Calculated properties

1. MoReSe4 in Cm: rev-vdW-DF2 unit cell volume (12 atoms) 243.9 Å³
2. Na5Li3HfO6 in R3: PBE unit cell volume (hexagonal axes) 548.5 Å³, number of formula units Z 3, volume per atom 12.19 Å³
3. As2Te3 in C2/m: PBEsol+D3 unit cell volume (20 atoms) 549.7 Å³
4. ordered ZnSnSb1.5As0.5 in C2: r2SCAN+rVV10 unit cell volume 471.0 Å³, number of atoms in the cell 16
5. LaMn5Al7 in C2: PBE unit cell volume 402.7 Å³, number of atoms in the cell 26, volume per atom 15.49 Å³
6. Ni3Sn2Sb2 in Cm: MACE-MPA-0 (machine-learned potential) unit cell volume (Z = 2) 260.4 Å³
7. ordered NaBeAs0.5Sb0.5 in P-6m2: PBEsol unit cell volume 124.4 Å³, number of atoms in the cell 6
8. MgCdTe2 in Cm: PBE unit cell volume 562.7 Å³, number of formula units Z 4